| crystal | space group | theory | result |
|---|---|---|---|
| ReS₄Sn | P3m1, #156 | optB86b-vdW | volume of the conventional unit cell (Z = 1) 122.1 Å³ |
| YSiGeNbO8 | I-4m2 | r²SCAN | volume of the conventional unit cell 275.6 Å³; number of formula units Z 2; volume per atom 11.48 Å³ |